Simulation summary

- K3AsSe3 (space group P213): r²SCAN+rVV10 electron effective mass 8.50 mₑ
- GeAs4STe6 (space group P-3m1): DFT (LDA) electron effective mass 0.15 mₑ
- rhombohedral CdZn4S3Te2 (space group R3m): DFT-r2SCAN electron effective mass 0.16 mₑ
- monoclinic PbGe3O8 (space group C2/m): DFT-PBEsol electron effective mass 0.16 mₑ
- Na2ZrSe2S (space group C2/m): DFT-r2SCAN electron effective mass 0.73 mₑ
- tetragonal K7O2I2Br (space group I4/mmm): r²SCAN+rVV10 electron effective mass 0.39 mₑ
- cubic LiZrIrSn (space group F-43m): DFT (LDA) electron effective mass 0.52 mₑ
- AgPbInS3 (space group Cm): optB88-vdW+U electron effective mass 0.47 mₑ
- monoclinic RhPoCl (space group C2/m): r²SCAN+rVV10 electron effective mass 0.46 mₑ
- triclinic Zn2Cr5(PO4)6 (space group P-1): r²SCAN+U electron effective mass 5.30 mₑ
- monoclinic Ba4SbBr5 (space group C2/m): DFT-PBEsol electron effective mass 0.70 mₑ
- orthorhombic Sr3GeSe4 (space group Pmn2_1): r²SCAN+rVV10 electron effective mass 0.37 mₑ
- K2CaMnBr6 (space group R-3): r²SCAN+U+rVV10 electron effective mass 8.10 mₑ
- BeCd3S4 (space group I-42m): DFT (LDA) electron effective mass 0.16 mₑ
- WMo3Te4Se4 (space group P3m1): r²SCAN+rVV10 electron effective mass 0.71 mₑ
- trigonal KHgInCl6 (space group P-31c): r²SCAN+rVV10 electron effective mass 0.66 mₑ
- monoclinic CsKLaBiS4 (space group P2/m), in the CsKLaBiSe4 lattice: r²SCAN+D3(BJ) (remark: doubtful) electron effective mass 0.40 mₑ
- Tl2ThSnS4 (space group P2/m): r²SCAN+rVV10 electron effective mass 0.35 mₑ
- monoclinic C8H16N2NiS2 (space group C2/c): r²SCAN+rVV10 electron effective mass 18.00 mₑ
- Tutton salt Rb2Mn(SO4)2·6H2O: r²SCAN+U electron effective mass 0.52 mₑ
- monoclinic Cu2InGaO4 (space group P2/m): MS0 electron effective mass 0.49 mₑ
- triclinic C33H34BLiN2O6 (space group P1): r²SCAN+rVV10 electron effective mass 29.00 mₑ
- monoclinic Na4AgPd3O8 (space group C2/m): DFT-r2SCAN electron effective mass 13.00 mₑ
- Na2Fe2OSe2 (space group I4/mmm): DFT-r2SCAN electron effective mass 4.60 mₑ